D019 Co3Pt in P63/mmc by r²SCAN => average volume per atom 12.0 Å³/atom
FeS3TlV in P21/m by r²SCAN => effective mass of electrons 4.30 m_e
Mg14NiO16Sr in Pmmm by r2SCAN+U => largest spin magnetic moment in an atom-centered sphere 1.64 μ_B
chalcopyrite AgFeSe2 by r2SCAN+D4 => ΔHf -0.31 eV/atom
Al3Au8La3 in C2/m by r²SCAN => partial DOS of La 5d states at EF per eV and La atom 0.86, partial DOS of La 4f states at EF per eV and La atom 0.094, partial DOS of Au 5d states at EF per eV and Au atom 0.085, partial DOS of Al 3p states at EF per eV and Al atom 0.53
BaNi3 in R-3m by SevenNet-0 (machine-learned potential) => lowest optical-branch frequency at the BZ center (negative for an imaginary mode) 56.00 cm-1
BrGaLa in P-3m1 by HSE => calculated E_gap 0.00 eV
HfxZr1−xSe2 (x = 0.63) in P-3m1, random-alloy phase by r2SCAN+rVV10 => ΔHf -1.55 eV/atom
Zr2Fe3Cu in P63/mmc by r²SCAN => optical dielectric constant (real part, 633 nm) -3.7, ε2 at 633 nm 26
GeIn4Sb2Te in I-42m by r2SCAN+SOC (remark: The undoped crystal's own electrons and holes change the coefficient by 10 μV/K or more up to 10¹⁹ per cm³ at 300 K, up to 10¹⁹ at 600 K and up to 10¹⁹ at 900 K, and the second set's often at heavier doping and lower temperature too. Those values, of which some even have their sign reversed, hang on the gap, and on giving electrons and holes the same relaxation time. r2SCAN usually makes a gap too narrow. HSE06 gives these bands a gap of 0.22 eV) => intrinsic Seebeck coefficient along the a axis at 300 K -80 uV/K, intrinsic Seebeck coefficient along the a axis at 600 K -70 uV/K, intrinsic Seebeck coefficient along the a axis at 900 K -73 uV/K, Seebeck tensor component Scc at 300 K without doping -68 uV/K, Seebeck tensor component Scc at 600 K without doping -67 uV/K, Seebeck tensor component Scc at 900 K without doping -67 uV/K
Ba3MgTe4 in Pm-3m by WC => average volume per atom 39.1 Å³/atom
MnPt6Sc5 in Immm by r²SCAN => g(EF) 0.49 per eV per atom